formula & space group & method & conventional cell volume [Å³] & number of formula units Z \\
\hline
Pb6S3SeTe2 & C2/m & r²SCAN & 712.7 & 2 \\